r²SCAN+rVV10 predicts that I4/mmm Pt2Si(112) on Pm-3m TlCl(100) (remark: this method failed a lab check: work of separation) has a work per unit area to separate the interface into two free surfaces of 0.70 J m⁻².